formula  symmetry  case  theory  remark  result  observed
PoZr  P63/mmc, hexagonal  (10-10) slab, 6.5 Å thick film  r2SCAN+SOC  doubtful  density of states N(E) averaged over approximately E_F ± 0.2 eV 0.351 states/eV per atom  -
FO3PSr  P21/c, monoclinic  for T = 600 K  r²SCAN  -  lattice contribution to the b-axis thermal conductivity 1.3 W/(m K)  -
Ga2HgNiSr  P4/mmm, tetragonal  -  SevenNet-0 (machine-learned potential)  without LO-TO splitting  highest phonon wavenumber at q = 0 (without LO–TO splitting) 283 cm⁻¹  -
RuB2-type B2Os  -  CB electrons  HSE06 + SOC  -  Seebeck coefficient at 900 K and a carrier concentration of 1e+18 cm⁻³ -1 μV/K; Seebeck coefficient at 900 K and a carrier concentration of 1e+19 cm⁻³ -1 μV/K; Seebeck coefficient at 900 K and a carrier concentration of 1e+20 cm⁻³ -1 μV/K; Seebeck coefficient at 900 K and a carrier concentration of 1e+21 cm⁻³ -3 μV/K  -
antipolar orthorhombic HfO2  -  -  r²SCAN  -  one-dimensional root-mean-square displacement of oxygen at 0 K 5.1 pm; one-dimensional root-mean-square displacement of oxygen at 300 K 6.6 pm; one-dimensional root-mean-square displacement of hafnium at 0 K 2.6 pm; one-dimensional root-mean-square displacement of hafnium at 300 K 5.0 pm  -
C13H13ClFNO6  P21  -  r2SCAN+rVV10  -  density of states effective mass for electrons 26 m0; effective DOS N_c (T = 300 K) 3.3e+21 per cm³; energy of the next conduction band above the lowest one 0.00 eV; hole eff. mass 14 m0; DOS effective mass m*_DOS (holes) 11 m0; hole effective density of states (Nv) at 300 K 8.6e+20 per cm³  -
FeNi4  Immm, orthorhombic  -  r²SCAN  -  modulus of rigidity 98.6 GPa; Young's modulus 256 GPa; Poisson's ratio 0.30; D_calc 8.97 g/cm^3; inverse volume compressibility 212 GPa; universal anisotropic index 0.86  Fe0.2Ni0.8 (alloy, fcc, Fm-3m): density 8.65 g/cm³ (298 K)
amorphous Ta77Si23 oxide  -  -  r2SCAN+rVV10  a learned potential made the glass; this method failed its lab check; its conductivities tend to be low  k_AF (T = 100 K) 0.332 W/(m K); k_AF (T = 150 K) 0.441 W/(m K); k_AF (T = 200 K) 0.520 W/(m K); k_AF (T = 250 K) 0.579 W/(m K); k_AF (T = 400 K) 0.689 W/(m K); k_AF (T = 500 K) 0.728 W/(m K)  -